1. monoclinic KClO3 in P21/m: HSE06 magnetic moment per formula unit 0.00 μB
2. orthorhombic F₃HV₂ in Amm2: r2SCAN magnetic moment per formula unit 0.00 μB